Calculated properties

MACE-MPA-0 (machine-learned potential) gives Cu9Cd2Ge (P4/mmm) a conventional cell volume (Z = 1) of 164.1 Å³ and a volume per atom of 13.67 Å³. DFT-r2SCAN gives BaBi6O (R-3m) a conventional cell volume (hexagonal axes, Z = 6) of 1662 Å³. DFT-HSE06 predicts that Ni2TaCd (P4/mmm) has a conventional cell volume (4 atoms) of 59.81 Å³. DFT-r2SCAN gives AlCuRu2 (P4/mmm) a conventional cell volume (Z = 1) of 51.61 Å³. r²SCAN+rVV10 predicts that In2AlSb3 (P3m1) has a conventional cell volume of 197.1 Å³, a number of formula units Z of 1 and a volume per atom of 32.85 Å³. DFT-PBEsol gives RuIn2 (Fddd) a conventional cell volume (Z = 8) of 431.7 Å³ and a volume per atom of 17.99 Å³. DFT-r2SCAN gives Ti6SnPb (Amm2) a conventional cell volume (Z = 2) of 289.4 Å³. PET-OMat-S (machine-learned potential) predicts that Ga6P5As (P3m1) has a conventional cell volume of 256.2 Å³ and a number of formula units Z of 1. r²SCAN+D3(BJ) predicts that Al2P2SeS5 (Cm) has a conventional cell volume of 459.3 Å³, a number of atoms in the cell of 20 and a volume per atom of 22.96 Å³. PET-OMAD-S (machine-learned potential) predicts that alpha-germanium has a conventional cell volume (8 atoms) of 182.4 Å³ and a volume per atom of 22.81 Å³. DFT-r2SCAN gives MnTl2SiSe4 (I-42m) (remark: not the ground state) a conventional cell volume (Z = 2) of 429.1 Å³. r²SCAN+rVV10 predicts that Ni2BaSi (R3m) has a conventional cell volume (hexagonal axes, 12 atoms) of 239.0 Å³. DFT-r2SCAN gives HgAg2GeSe4 (I-42m) a conventional cell volume (16 atoms) of 367.1 Å³. DFT-r2SCAN predicts that PbSnSe2 (P4/mmm) has a conventional cell volume of 113.5 Å³ and a number of atoms in the cell of 4. MACE-MPA-0 (machine-learned potential) gives beta-tin(II) sulfide (Cmcm) a conventional cell volume of 204.7 Å³ and a number of atoms in the cell of 8. DFT (LDA) gives GaIn2PSb2 (I-4m2) a conventional cell volume of 344.0 Å³ and a number of atoms in the cell of 12. GFN1-xTB (tight binding) predicts that Ge3Si3C2 (Pm) has a conventional cell volume of 143.9 Å³ and a number of formula units Z of 1. DFT-HSE06 predicts that Al7GaSc4Lu4O24 (I4_1/a) has a conventional cell volume of 1736 Å³ and a number of formula units Z of 4. r²SCAN-L gives W6Si3CN2 (P2) a conventional cell volume (Z = 1) of 156.5 Å³. r²SCAN-L gives AlCuAu2 (P4/mmm) a conventional cell volume of 62.03 Å³ and a number of atoms in the cell of 4. MACE-MPA-0 (machine-learned potential) predicts that Al9MoTaTi (Fmm2) has a conventional cell volume of 727.9 Å³, a number of atoms in the cell of 48 and a volume per atom of 15.16 Å³. DFT-HSE06 predicts that CaNiF6 (R-3) has a conventional cell volume (hexagonal axes, 24 atoms) of 326.1 Å³. RPBE gives PbAg2GeSe4 (I-4) a conventional cell volume of 513.0 Å³, a number of atoms in the cell of 16 and a volume per atom of 32.06 Å³. DFT-r2SCAN gives NiV2O6 (nickel metavanadate) (P-3) a conventional cell volume (9 atoms) of 89.37 Å³.